DFT results

formula	symmetry	system	theory	remark	result
Cr8Ru	I4/mmm, tetragonal	(110)-oriented surface, 12.1-Å-thick slab	HSE06 hybrid DFT	doubtful: it includes the strain energy of another functional's geometry	specific surface energy 4.03 J/m2
Au5ZnAl2	C2/c	-	r2SCAN meta-GGA	-	(ρλ)_max (worst transport axis) 17.3 ×10⁻¹⁶ Ω m²